Computed values

crystal & symmetry & case & theory & volume per atom [Å³ per atom] \\
\hline
Sr$_3$Zn$_4$Si$_2$ & C2/m, No. 12 & at 6 GPa & DFT-PBEsol & 21 \\